When Nb4N3 (tetragonal, I4/mmm) is measured, the band gap is 0 eV (a metal, no gap). According to r²SCAN+DMFT at 600 K, paramagnetic, tetragonal Nb<sub>4</sub>N<sub>3</sub> has a mass enhancement by DMFT of 1.09, an electronic heat capacity coefficient γ by DMFT, per formula unit of 7.0 mJ/(mol K²), an instantaneous local moment by DMFT of 1.619 μB, a lasting local moment by DMFT of 0.08 μB and a paramagnet's gap by DMFT of 0.0 eV.
At the PBEsol+DMFT at 600 K with a fixed double counting, paramagnetic level, Y2MgCo5Ni4 (Cm) shows a mass enhancement by DMFT of 2.03, an electronic heat capacity coefficient γ by DMFT, per formula unit of 106.0 mJ/(mol K²), a largest instantaneous local moment along one axis by DMFT of 1.59 μB and a paramagnet's largest lasting local moment along one axis by DMFT of 0.86 μB.